- Rb2AlH5 (P4/mmm, #123): r2SCAN meta-GGA unit cell volume (8 atoms) 138.8 Å³, volume per atom 17.35 Å³